Computed values

monoclinic Hf2CoNiSi4 (space group No. 6) by r2SCAN → cell volume (8 atoms) 109.9 Å³, volume per atom 13.74 Å³
Ba2SrSc2O6 (space group I4/mmm) by r2SCAN → cell volume (22 atoms) 351.6 Å³
rutile iridium oxide by BLYP → conventional cell volume (Z = 2) 67.68 Å³, volume per atom 11.28 Å³
monoclinic ordered CuSn1.5Si0.5N2 (space group No. 4) by r²SCAN+rVV10 → unit cell volume 1482 Å³, number of atoms in the cell 80
TlMgF3 (space group Pm-3m) by r2SCAN → unit cell volume (5 atoms) 67.95 Å³, volume per atom 13.59 Å³
Ta3TiSi4 (space group Pm-3m) by PBE → volume of the unit cell 136.1 Å³, number of formula units Z 1
IrSi2 (space group Cmce) by r2SCAN → volume of the conventional unit cell 352.6 Å³, number of atoms in the cell 24, volume per atom 14.69 Å³
trigonal SnMoTeO8 (space group No. 156) by PBE+D3(BJ) → cell volume 180.2 Å³, number of formula units Z 1
orthorhombic ordered W0.5Mo0.5Te2 (space group No. 35) by r²SCAN+rVV10 → unit-cell volume (12 atoms) 315.8 Å³
MnP-type iridium monosilicide (space group No. 62) by HSE06 → unit cell volume 111.1 Å³, number of formula units Z 4
tetragonal RbBa2V3O10 (space group No. 123) by PBE+U → cell volume V 227.2 Å³, number of formula units Z 1
orthorhombic PtNiGeSi (space group No. 26) by r²SCAN+rVV10 → unit cell volume (Z = 2) 112.5 Å³, volume per atom 14.06 Å³